First-principles data

Within DFT-PBEsol, MoPt (space group Pmma) (-0.5% uniaxial strain along [001]) (remark: without LO-TO splitting) is found to have an ω_max(Γ) of 230 1/cm. In3GaP2Sb2 (space group Pmm2) was studied in optPBE-vdW (remark: without LO-TO splitting), where its ω_max(Γ) equals 284 1/cm. ordered Mg0.25Zn0.75S0.75Te0.25 (space group P3m1) was studied in PET-MAD-S 1.6 (machine-learned potential) (remark: without LO-TO splitting), where its ω_max(Γ) equals 367 1/cm. Within DFT-HSE06, thortveitite-type scandium pyrogermanate (space group C2/m) (biaxially strained by -1.5% in the (100) plane) (remark: without LO-TO splitting) is found to have an ω_max(Γ) of 1046 1/cm. Cu2O14Sr9Zn4 (space group C2/m) was studied in DFT-r2SCAN (remark: without LO-TO splitting), where its ω_max(Γ) equals 659 1/cm. Within DFT-r2SCAN, RbHSeO4 (space group P212121) (remark: without LO-TO splitting) is found to have an ω_max(Γ) of 2715 1/cm. Within DFT-PBEsol, In4N3Sb (space group Pm) (remark: without LO-TO splitting) is found to have an ω_max(Γ) of 514 1/cm. Al2NP (space group P3m1) (biaxially strained by -0.5% in the (0001) plane) was studied in DFT-PBEsol (remark: without LO-TO splitting), where its ω_max(Γ) equals 719 1/cm.